compound	space group	functional	remark	result
Pb₄CdSe₂Te₃	Cm, monoclinic	HSE06	-	unit cell volume 621.7 Å³; number of atoms in the cell 20
Sn₂Zn₂Se₃Te	C2, monoclinic	PBE0	doubtful: it relaxed to a cell whose proportions differ from the given one's by over 8%	unit cell volume (16 atoms) 446.4 Å³; volume per atom 27.90 Å³
RuSn	Pm3̄m, cubic	WC	-	unit cell volume (Z = 1) 33.50 Å³
Ga4PAs2Sb	P-4m2	WC	-	unit cell volume 190.5 Å³; number of formula units Z 1
Ti₃Ni₃Al₂	Pm, monoclinic	PBEsol	-	unit cell volume 106.2 Å³; number of atoms in the cell 8; volume per atom 13.28 Å³
Sn4Se3Te	Cmmm	r2SCAN	-	unit cell volume 455.4 Å³; number of formula units Z 2; volume per atom 28.46 Å³
Sn2SiGeO8	Immm	rigid-ion Morse (force field)	-	unit cell volume 248.7 Å³; number of formula units Z 2; volume per atom 10.36 Å³
Ta₂GeSi₃	C2, monoclinic	PET-OMat-S (machine-learned potential)	-	unit cell volume 181.9 Å³; number of atoms in the cell 12